Computed values

Calculations on the point defect Br_I (next to 3 Mg) in Mg2VI6 in P-1 (1 out of 24) with r2SCAN+D3(BJ) yield a substitution energy of -0.57 eV. Calculations on an excess electron self-trapped as a small polaron in Zr2N2Se in P63/mmc with r2SCAN (remark: no self-trapped carrier was found) yield a trapping energy of 0.00 eV. With HSE06 with spin-orbit coupling, we obtain for Ca3Hf2O7 in Cmc21 a band gap with spin-orbit coupling in HSE06 of 6.14 eV, a spin splitting at the valence edge in HSE06 of 3 meV, a spin splitting at the conduction edge in HSE06 of 24 meV, a Rashba coefficient of the conduction edge in HSE06 of 0.24 eV Å, a share of the conduction edge's spins on one axis in HSE06 of 100 % and an overall share of the conduction edge's spins on one axis in HSE06 of 100 %. Calculations on ScZrN in P3m1 with r2SCAN yield a permittivity at 633 nm (ε1) of 2.0 and a permittivity at 633 nm (ε2) of 14. Calculations on WC-type HfS with r2SCAN+rVV10 yield a formation energy of -1.74 eV/atom. With r2SCAN, we obtain for BiInO3 in Pna21 (remark: signs depend on the cell's orientation) an electrons' part of the Pockels coefficient (r33) of 1.45 pm/V, an electrons' part of the Pockels coefficient (r13) of 0.24 pm/V, an electrons' part of the Pockels coefficient (r51) of 0.26 pm/V, an electrons' part of the Pockels coefficient (r23) of 0.03 pm/V and an electrons' part of the Pockels coefficient (r42) of 0.03 pm/V. Calculations on TaTi2Se4Te2 in P3m1 (+2% biaxial strain in the (0001) plane, other dimensions held) with rev-vdW-DF2 (remark: doubtful: the average over energy may be far from the value at the Fermi level itself, and can even change the other way) yield a density of states within about 0.2 eV of the Fermi level of 0.858 states/eV per atom. Calculations on Pt2Si in I4/mmm with r2SCAN yield a compliances at 0 K (S11 + S12) of 3.08 1/TPa, a compliances at 0 K (S13) of -1.90 1/TPa and a compliances at 0 K (S33) of 5.96 1/TPa. With HSE06, we obtain for the Al_Zn-V_Ga complex in InGaZnO4 in P2/m (ordered alloy structure) (remark: Al_Zn–v_Ga(-2) can rearrange into a lower defect; Al_Zn–v_Ga can rearrange into a lower defect; v_Ga can rearrange into a lower defect) a binding energy (positive if they attract) (Fermi level at the conduction band's bottom) of 1.41 eV. With r2SCAN+rVV10 with HSE06 band edges, we obtain for a TiN(110) contact to monolayer GeS (remark: the sheet didn't stay whole; this method failed a lab check: a barrier's change between two contacts, against spectra) an electron barrier of 1.41 eV and a hole barrier of 0.990 eV. Calculations on the point defect Be_Sn in columbite-type SnO2 (1 out of 8) with SevenNet-l3i5 (machine-learned potential) yield a substitution energy of 3.05 eV. With r2SCAN, we obtain for Y4N2BrCl5 in Cm a mean electron effective mass of 1.44 m_e. Calculations on Nb31VGe15B in Cm with r2SCAN yield a net magnetic moment of 0.00 μB/atom. Calculations on the point defect Ti_Nb in Cs2AgNbSe4 in Fddd (1 out of 4) with revM06 (remark: doubtful) yield a net spin moment of the cell of 1 μB. With PBEsol, we obtain for Sr2GeO4 in Ama2 (-1% equibiaxial strain in (010)) a lowest optical phonon at the zone centre (negative if imaginary) of 78.86 cm⁻¹, a mean electronic relative permittivity of 3.459 and a long-wavelength refractive index (mean over directions) of 1.860. With r2SCAN, we obtain for Ca2YMg3 in P4/mmm a plasma frequency of 4.11 eV, a rms Fermi velocity of 5.00 ×10⁵ m/s, a resistivity times mean free path of 15.3 ×10⁻¹⁶ Ω m², a lowest plasma frequency of 4.01 eV, a highest plasma frequency of 4.16 eV and a resistivity times mean free path along best axis of 15.2 ×10⁻¹⁶ Ω m². Calculations on Y6CuBr10 in P-1 with r2SCAN+rVV10 yield a resistivity times mean free path along worst axis of 108 ×10⁻¹⁶ Ω m². With r2SCAN, we obtain for PuFe2AsN in Cmcm a sizes of spin moments (with spin-orbit coupling, Pu) of 4.15 μB, a sizes of spin moments (with spin-orbit coupling, Fe) of 2.65 μB, a sizes of spin moments (with spin-orbit coupling, N) of 0.23 μB and a net spin moment (with spin-orbit coupling) of 1.22 μB per formula unit. With SCAN, we obtain for Ni2AlB2 in Cmmm a density of states within about 0.4 eV of the Fermi level of 0.240 states/eV per atom. With isotropic Eliashberg theory in r2SCAN, we obtain for FeB-type TiB a superconducting temperature by isotropic Eliashberg theory in r2SCAN, with any correction for spin-orbit coupling of 0.0 K. With PET-MAD-S 1.6 (machine-learned potential), we obtain for PdAl2 in Fm-3m (+3.6% biaxial strain in the (001) plane) a lowest optical phonon at the zone centre (negative if imaginary) of 218.7 cm⁻¹. With r2SCAN, we obtain for ZrVIr in Amm2 a unscreened plasma energy of free electrons of 1.99 eV, a least unscreened plasma energy over polarisations of 1.92 eV, a lowest plasmon of 16.70 eV, a sunlight absorbed by an opaque piece of 38 %, a daylight through a 10 nm film of 17 % and a width of hyperbolic range of 0.00 eV. With r2SCAN+rVV10 with HSE06 band edges, we obtain for the V2C(010)/hexagonal BN(0001) interface (remark: this method failed a lab check: a barrier's change between two metals on one substrate) an electron barrier of 2.43 eV and a hole barrier of 3.09 eV. Calculations on the point defect Nd_Bi in BiTa7O19 in P-6c2 (under the most favorable growth conditions for the defect) with r2SCAN with HSE06 band edges (remark: further charges may be stable) yield a formation energy with Fermi level at valence band top (charge 0) of 0.03 eV. Calculations on Zr3Al4C6 in R-3m with r2SCAN (remark: metallic, and in good metals electrons carry most of the heat) yield an electronic thermal conductivity by Wiedemann Franz at 300 K of 20 W/(m K), a bulk over shear modulus of 1.39, a longitudinal sound speed of 9.05 km/s, a transverse sound speed of 5.48 km/s, a mean sound speed of 6.06 km/s, a Debye temperature of 784 K and a minimum lattice thermal conductivity of 2.1 W/(m K). With r2SCAN+rVV10 shifted to the HSE06 gap, we obtain for (H3O)Cl·H2O in P21/c an onset of direct absorption at 1 per μm of 6.85 eV, a calculated onset above band gap of 0.10 eV, an onset of direct absorption at 10 per μm of 7.67 eV, a direct absorption at 589 nm of 0.00 per μm and an efficiency of an ideal solar cell 0.5 μm thick by direct absorption of 0.0 %. Calculations on the ZnSiN2(010)/BAs(110) interface with r2SCAN+rVV10 yield a work of separation of 1.87 J/m², a shortest distance across of 1.46 Å and an interface dipole of -0.661 eV. Calculations on Sr2ZnBiN in P21/m with r2SCAN and r2SCAN+rVV10 yield a static dielectric constant of 18.8. With r2SCAN, we obtain for MgNb2Ir3 in P4/mmm a formation energy of -0.55 eV/atom. Calculations on beta-InSe (uniaxial strain ε = -2% along [0001]) with r2SCAN+D3(BJ) yield an energy relative to the unstrained cell of 1.244 meV/atom and a uniaxial stress, positive in tension of -0.708 GPa. Calculations on InGa18AlN20 in Pmm2 with r2SCAN yield a density of 6.05 g/cm³, an energy above competing phases of 18 meV/atom and a cohesive energy of 4.48 eV/atom. With r2SCAN, we obtain for Ca2Zn5Ga3 in Ibam a plasma frequency of 5.41 eV, a rms Fermi velocity of 7.75 ×10⁵ m/s, a resistivity times mean free path of 13.7 ×10⁻¹⁶ Ω m², a lowest plasma frequency of 5.16 eV, a highest plasma frequency of 5.87 eV and a resistivity times mean free path along best axis of 12.5 ×10⁻¹⁶ Ω m².